First-principles data

Q: What does r2SCAN+rVV10 give for monoclinic La4CTe2S (P2/m)?
A: The absorption of a small sphere in water (400 to 700 nm) is 11 μm²/μm³ and the absorption of a small sphere in water (700 to 1350 nm) is 12 μm²/μm³.

Q: What does r2SCAN+rVV10 give for a La2Hf2O7(110)/CuAlSe2(110) junction?
A: The work of separation is 0.877 J/m², the shortest distance across is 1.74 Å and the interface dipole is -1.55 eV.

Q: What does r2SCAN+rVV10 give for rhombohedral Pu2Br4Cl (R-3m)?
A: The net moment is 1.6 μB/atom.

Q: What does r2SCAN with HSE06 band edges give for Li at the Mg position in cubic Mg6SnO8 (Fm-3m) (remark: further charges may be stable; The perfect crystal gains by a distortion that a defect or a carrier set off in another calculation, so it is probably unstable at 0 K, and these numbers are for the undistorted form)?
A: The transition level above valence band (0/-1) is 1.33 eV and the transition level below conduction band (0/-1) is 4.24 eV.

Q: What does r2SCAN give for orthorhombic HgCd2ZnO4 (Pmn21)?
A: The density is 7.52 g/cm³, the energy above competing phases is 94 meV/atom and the cohesive energy is 2.99 eV/atom.

Task: estimate the r2SCAN result for kieserite-type MgSeO4·H2O.
Answer: mean electron mass 0.56 m_e

Task: estimate the HSE06 with spin–orbit coupling result for CB electrons in hexagonal Rb3As (P63/mmc).
Answer: highest power factor over relaxation time (300 K) 1.5 ×10¹⁰ W/(m K² s), highest power factor over relaxation time (600 K) 4.2 ×10¹⁰ W/(m K² s) and highest power factor over relaxation time (900 K) 7.8 ×10¹⁰ W/(m K² s)

Q: What does HSE06 give for monoclinic SrLa2IrO6 (P21/c)?
A: The calculated least direct gap is 1.62 eV.

Task: estimate the r2SCAN+rVV10 result for orthorhombic La2AuGaSe5 (Cmc21).
Answer: spontaneous polarisation 20.4 μC/cm², switching barrier upper bound 39.3 meV/atom, polar well depth upper bound 39.3 meV/atom, ideal switching field upper bound 17.6 MV/cm and non-polar reference's energy above the crystal 39.3 meV/atom

Q: What does r2SCAN+rVV10 give for monoclinic CsRbSiTeSeS (C2/m)?
A: The energy above hull is 4 meV/atom, the cohesive energy is 3.56 eV/atom, the density is 3.75 g/cm³ and the formation energy with spin-orbit coupling is -1.109 eV/atom.

Q: What does r2SCAN give for monoclinic BiRuO4 (P21/c)?
A: The net moment is 0.0 μB/atom.

Q: What does r2SCAN and r2SCAN+rVV10 give for orthorhombic CaAu2GeS4 (I222)?
A: The largest Pockels coefficient is 2.08 pm/V, the largest n3r is 29.6 pm/V and the largest n3r over the permittivity along the field is 2.25 pm/V.

Q: What does r2SCAN with spin–orbit coupling give for tetragonal Cs3PdCl5 (P4/mbm)?
A: The valence spin splitting is 0.00 meV, the valence spin splitting coefficient α is 0.00 eV Å, the conduction spin splitting is 0.00 meV and the conduction spin splitting coefficient α is 0.00 eV Å.

Task: estimate the r2SCAN result for rhombohedral Sc3GaO6 (R-3).
Answer: thermal pressure at 300 K (a) 3.9 MPa/K, thermal pressure at 300 K (b) 3.9 MPa/K and thermal pressure at 300 K (c) 3.5 MPa/K

Task: estimate the r2SCAN result for cubic HfNiGe (F-43m) (calculated at 300 K).
Answer: frequency below which heat is carried in 100 nm grains (50%) 83 cm-1 and frequency below which heat is carried in 100 nm grains (90%) 144 cm-1

Task: estimate the LDA result for hexagonal AuAg3 (P-6m2).
Answer: volume 16 Å³/atom

Q: What does r2SCAN+rVV10 give for tetragonal CsYTe4 (P4/nbm)?
A: The bulk over shear modulus is 1.69, the longitudinal sound speed is 3.17 km/s, the transverse sound speed is 1.82 km/s, the mean sound speed is 2.02 km/s, the Debye temperature is 181 K and the minimum lattice thermal conductivity is 0.34 W/(m K).

Task: estimate the r2SCAN+rVV10 result for a-SiOxNy (N/(N+O) = 0.5) (remark: a learned potential made the glass; this method failed its lab check; its conductivities tend to be low).
Answer: Allen-Feldman thermal conductivity (100 K) 0.451 W/(m K), Allen-Feldman thermal conductivity (150 K) 0.700 W/(m K), Allen-Feldman thermal conductivity (200 K) 0.887 W/(m K), Allen-Feldman thermal conductivity (250 K) 1.03 W/(m K), Allen-Feldman thermal conductivity (400 K) 1.28 W/(m K) and Allen-Feldman thermal conductivity (500 K) 1.37 W/(m K)

Q: What does r2SCAN+rVV10 with HSE06 band edges give for a Te self-interstitial in hexagonal BaTe (P63/mmc) (Δμ at the growth limit of lowest defect ΔH_f)?
A: The formation energy with Fermi level in mid gap is 0.38 eV.

Task: estimate the r2SCAN result for tetragonal Ba2HfZrN4 (P4mm).
Answer: elastic constant (C11) 168 GPa, elastic constant (C12) 121 GPa, elastic constant (C13) 73.6 GPa, elastic constant (C33) 138 GPa, elastic constant (C44) 36.1 GPa and elastic constant (C66) 106 GPa

Task: estimate the r2SCAN result for beta-BaAlF5.
Answer: bulk over shear modulus 2.21, longitudinal sound speed 4.29 km/s, transverse sound speed 2.28 km/s, mean sound speed 2.54 km/s, Debye temperature 318 K and minimum lattice thermal conductivity 0.87 W/(m K)

Task: estimate the r2SCAN+rVV10 shifted to the HSE06 gap result for C26H46O4 (P-1).
Answer: onset of direct absorption at 1 per μm 4.64 eV, calculated onset above band gap 0.09 eV, onset of direct absorption at 10 per μm 4.65 eV, direct absorption at 589 nm 0.00 per μm and efficiency of an ideal solar cell 0.5 μm thick by direct absorption 0.0 %

Task: estimate the r2SCAN result for trigonal HfTaW2C4 (P-3m1).
Answer: energy of formation -0.4 eV/atom

Task: estimate the G0W0@r2SCAN (with r2SCAN's spin-orbit coupling added) result for tetragonal Cd5In2Se8 (I-4m2).
Answer: calculated least direct gap by G0W0 with spin-orbit coupling 1.81 eV and calculated excess of the least direct gap over the band gap by G0W0 with spin-orbit coupling 0.00 eV